DFT results

r²SCAN gives Pb6S2SeTe3 (Pmmm) a formation energy of -0.53 eV/atom.
r²SCAN+rVV10 predicts that triclinic C15H14Cl2CuN6O2 (P-1, no. 2) has an elastic constant (C11) of 28.6 GPa, an elastic constant (C12) of 11.7 GPa, an elastic constant (C13) of 16.1 GPa, an elastic constant (C22) of 18.7 GPa, an elastic constant (C23) of 12.2 GPa and an elastic constant (C33) of 26.1 GPa.
r²SCAN predicts that monoclinic Dy2Mo3O10(SeO3)2·H2O (P21/m, no. 11) (remark: 4f levels left out) has an energy above hull of 0.0 meV/atom and a density of 5.11 g/cm³.
r²SCAN predicts that the hexagonal NbCrGe (10-10) surface (P-62m, no. 189) (terminated by Nb over Ge) has a tensile surface stress averaged over directions of 2.1 N/m.
r²SCAN+rVV10 gives WC-type zirconium monotelluride (10-11) on top of cubic PdCu3 (110) a work of separation of 2.94 J/m², a shortest distance across of 2.64 Å and a contact potential of -1.11 eV.
r²SCAN+rVV10 gives monoclinic C4H6F4O2 (P21/c, no. 14) a formation energy of -0.95 eV/atom.
HSE06 gives tetragonal AgBBr4 (I-4, no. 82) a calculated least direct gap of 4.94 eV.
r²SCAN gives rhombohedral CoRh2PtAl4 (R-3m, no. 166) a bulk modulus of 197 GPa.
r²SCAN predicts that hexagonal LaScNiP2 (P63mc, no. 186) has a formation energy of -1.49 eV/atom.
r²SCAN gives rhombohedral Tl3Sc5O12 (R-3, no. 148) a density of 6.57 g/cm³, an energy above competing phases of 53 meV/atom and a cohesive energy of 5.66 eV/atom.
r²SCAN + spin-orbit coupling gives p-type transport in tetragonal CsSn2Cl5 (I4/mcm, no. 140) a highest power factor over relaxation time (300 K) of 11 ×10¹⁰ W/(m K² s), a highest power factor over relaxation time (600 K) of 14 ×10¹⁰ W/(m K² s) and a highest power factor over relaxation time (900 K) of 14 ×10¹⁰ W/(m K² s).
HSE06 predicts that RbErZnSe3 (Cmcm) has a lattice thermal conductivity along a at 300 K by the Boltzmann equation in HSE06 of 1.93 W/(m K), a lattice thermal conductivity along b at 300 K by the Boltzmann equation in HSE06 of 0.37 W/(m K), a lattice thermal conductivity along c at 300 K by the Boltzmann equation in HSE06 of 1.04 W/(m K), a free path beyond which half of the heat is carried at 300 K by the Boltzmann equation in HSE06 of 11.3 nm, a mean lattice thermal conductivity with one isotope of each element at 300 K by the Boltzmann equation in HSE06 of 1.12 W/(m K) and a share of the heat-carrying phonons' scattering that is by four-phonon collisions at 300 K by the Boltzmann equation in HSE06 of 20.0 %.
r²SCAN+rVV10 predicts that Pnma CaH2(011) on Ia-3 La2O3(110) has a work of separation of 1.37 J/m², a shortest distance across of 2.27 Å and an interface dipole of 1.67 eV.
r²SCAN gives triclinic Sc7Ti4N12 (P1, no. 1) a shear modulus of 156 GPa and a Young's modulus of 375 GPa.
r²SCAN+rVV10 shifted to the HSE06 gap gives rhombohedral RbK2Au3P2 (R-3m, no. 166) a refractive index at long wavelengths of 2.86, an electronic permittivity of 8.18, a refractive index at 589 nm of 3.77, a birefringence at long wavelengths of 0.371, a birefringence at 589 nm of 1.157 and an onset of direct absorption at 1 per μm of 1.69 eV.
r²SCAN predicts that monoclinic Ca5CrN5 (C2/m, no. 12) has a bulk modulus of 60 GPa.